Simulation summary

r2SCAN+rVV10 and r2SCAN gives AlCuP2Se6 (R3) a main Raman peak position of 215 cm-1, an integrated intensity of the strongest Raman line as a percentage of the total of 50, a scattering efficiency of the strongest Raman line of 13000 ×10⁻⁹ per cm per sr, a total Raman efficiency S_tot of 25000 ×10⁻⁹ per cm per sr and an average electronic dielectric constant of 7.94.

r²SCAN gives KZn2BO3Br2 (R32) a main Raman peak position of 62 cm-1, an integrated intensity of the strongest Raman line as a percentage of the total of 61, a scattering efficiency of the strongest Raman line of 67 ×10⁻⁹ per cm per sr, a total Raman efficiency S_tot of 110 ×10⁻⁹ per cm per sr and an average electronic dielectric constant of 2.56.

r²SCAN predicts that Al4MgO7 (C2/c) has a main Raman peak position of 485 cm-1, an integrated intensity of the strongest Raman line as a percentage of the total of 22, a scattering efficiency of the strongest Raman line of 8.6 ×10⁻⁹ per cm per sr, a total Raman efficiency S_tot of 39 ×10⁻⁹ per cm per sr and an average electronic dielectric constant of 2.69.

r²SCAN gives ordered Ge0.75Si0.25O2 (P3221) a main Raman peak position of 443 cm-1, an integrated intensity of the strongest Raman line as a percentage of the total of 63, a scattering efficiency of the strongest Raman line of 190 ×10⁻⁹ per cm per sr, a total Raman efficiency S_tot of 300 ×10⁻⁹ per cm per sr and an average electronic dielectric constant of 2.79.